First-principles data

Ga4SnSb2Te in #121, Mg in an interstitial position (Mg_i) by r2SCAN+rVV10 (remark: with one Ga atom pushed out of its site, with the framework broken) -> Mg–host binding energy for a single guest atom -0.99 eV